Formula	Space group	Method	Result
Ge1 La2 Pt1	P21/m	r2SCAN	N_5d(E_F) of La in states/(eV·La atom) 0.29; N_4f(E_F) of La in states/(eV·La atom) 0.050; N_5d(E_F) of Pt in states/(eV·Pt atom) 0.080; N_4s(E_F) of Ge in states/(eV·Ge atom) 0.015; N_4p(E_F) of Ge in states/(eV·Ge atom) 0.29
C4 Hf1 Zr4	I4/m	r2SCAN	N_5d(E_F) of Hf in states/(eV·Hf atom) 0.37; N_4d(E_F) of Zr in states/(eV·Zr atom) 0.33; N_2p(E_F) of C in states/(eV·C atom) 0.090